| Crystal | Space group | Functional | Result |
|---|---|---|---|
| MgMn2Si4O12 | P-1 | r²SCAN+U+rVV10 | volume of the unit cell (19 atoms) 223.2 Å³ |
| Pb2HfNbO6 | P4/mmm | PBE | cell volume V 140.3 Å³; number of atoms in the cell 10; volume per atom 14.03 Å³ |
| KNa2POS3 | Cm | MACE-MPA-0 (machine-learned potential) | cell volume 368.0 Å³; number of formula units Z 2 |
| Mg6Ge2Si | Immm | r2SCAN | cell volume 385.4 Å³; number of atoms in the cell 18; volume per atom 21.41 Å³ |
| Na3NiSb2 | Ibam | PBE | cell volume V 663.8 Å³; number of atoms in the cell 24; volume per atom 27.66 Å³ |
| USbAs | P4/nmm | r2SCAN | volume of the unit cell (6 atoms) 149.1 Å³ |
| Ga4As3N | P-43m | PBE+D3 | unit cell volume (8 atoms) 160.5 Å³ |
| PtCd2Zn | P4/mmm | LDA | unit cell volume (Z = 1) 66.98 Å³; volume per atom 16.75 Å³ |